Computed values

rVV10 predicts that Ga<sub>4</sub>SnGe<sub>3</sub>Se<sub>4</sub> (Cm) has a cell volume per atom of 27 Å³/atom.